HSE06 predicts that Pb2CdSnTe4 (R3m) has a calculated smallest direct gap of 0.946 eV and a direction-averaged hole mass m_h (harmonic mean) of 0.232 m_0.
vdW-DF-cx predicts that BrPPbSr (R3m) (uniaxial [1-100] strain of +0.5%) has a calculated smallest direct gap of 1.480 eV.
r²SCAN gives MgSe2Sn (Pmc2_1) a calculated smallest direct gap of 2.222 eV.
PBEsol predicts that a (010)-oriented surface of KNa2P (Pmmn) (film thickness 16.0 Å) has a calculated smallest direct gap of 0.374 eV.